Simulation summary

PET-MAD-S 1.6 (machine-learned potential) predicts that Nb₂Mo₂CAs₃ (P3m1) has a unit cell volume of 121.4 Å³, a number of formula units Z of 1 and a volume per atom of 15.18 Å³.
GGA-PBE gives Sn (P6₃/mmc) a volume of the conventional unit cell of 293.8 Å³ and a number of atoms in the cell of 8.